First-principles data

compound & symmetry & case & method & proportion of states on the magnetic ions at the poorer edge of the DMFT band gap, defined as 0 if the gap is absent or set by a broad band [%] \\
\hline
Cu3GeSi2O9 & P-1 & - & r2SCAN+DMFT at 600 K & 47 \\
Sc6Ni2Pd & Immm, no. 71 & double counting: fixed, bands: r2scan, kelvin: 600 & r2SCAN+DMFT at 600 K with a fixed double counting & 0.00 \\
FeSb2 & Pnnm & - & PBEsol+DMFT at 600 K with a fixed double counting & 0.00 \\
Y2Rh3Al9 & Cmcm, no. 63 & - & PBEsol+DMFT at 600 K with a fixed double counting & 0.00 \\